First-principles data

- AgPSe4 (C2/c): r2SCAN+rVV10 mh* (5° from a*) 0.43 m₀, mh* along b 0.47 m₀, hole effective mass at 5° from the c axis 1.8 m₀
- A15 niobium-germanium: r²SCAN real part ε1 of the complex permittivity for 633 nm light 1.4, imaginary part of the relative permittivity at 633 nm 26
- CePd5Al2 (I4/mmm): r²SCAN Ce magnetic moment 0.80 Bohr magnetons
- ZnCrSi4O10 (P4/ncc): HSE06 calculated band gap 4.4 eV
- Ag(111) bonded to MoC(10−11): r2SCAN+rVV10 ideal work of separation (W_sep) 2.35 J/m², work of adhesion Wad (at most 2γ_metal) 2.35 J/m², equilibrium wetting angle θeq 26 degrees, film–substrate separation 2.38 Å
- In2Ga5 (R-3m): PET-OMAD-S (machine-learned potential) minimum optical phonon frequency ω_min at the Γ point (imaginary modes negative) 46.22 cm^-1
- La3Y3Zn3AlTl2 (Imm2): PBEsol minimum optical phonon frequency ω_min at the Γ point (imaginary modes negative) 32.05 cm^-1
- Y2TiSi2 (P4/mbm): r²SCAN d(log moment)/d(log volume) 0.65, modulus of hydrostatic compression 91.7 GPa
- SrMnPb (P4/nmm), in the unit cell of SrMnGe: PBEsol (remark: doubtful) MCA energy (positive for easy-axis anisotropy) -0.277 meV/atom, magnetocrystalline anisotropy energy density (positive for an easy axis) -1.869 MJ/m³
- CaRhIr (Imma): r²SCAN modulus of rigidity (G) 64 GPa, modulus of elasticity 169 GPa
- NiIrO4 (Cmmm): r²SCAN mean atomic volume 10 Å³ per atom
- WRu3 (P-6m2), temp. 300 K: r²SCAN frequency ω at which the normalized cumulative κL reaches 50% 123 cm^-1, frequency ω at which the normalized cumulative κL reaches 90% 182 cm^-1
- Co2Se2ICl (Pmm2): r2SCAN+rVV10 3d orbital population per Co atom (occupied states) 7.7, Co 3d-band center vs. EF (occupied states) -1.74 eV, 4p orbital population per Se atom (occupied states) 4.3, Se 4p-band center vs. EF (occupied states) -3.93 eV, 5p orbital population per I atom (occupied states) 5.2, I 5p-band center vs. EF (occupied states) -2.67 eV
- IGZO (R3m), (11-20) face, film thickness 8.3 Å: HSE06+D3(BJ) calculated band gap 3.0 eV [observed: bulk InGaZnO4 (R-3m): band gap = 3.5 eV (single crystal)]
- Mg2NBr (R-3m): LDA c13 28.76 GPa, c33 161.2 GPa, c44 32.70 GPa, Poisson's ratio (Voigt–Reuss–Hill average) 0.235, polycrystalline P-wave velocity 6.405 km s⁻¹, polycrystalline transverse sound velocity 3.772 km s⁻¹
- Ag4SeS (I41md): r2SCAN+rVV10 shifted to the HSE06 gap ordinary refractive index at 589 nm 3.25, refractive index nc at 589 nm 3.07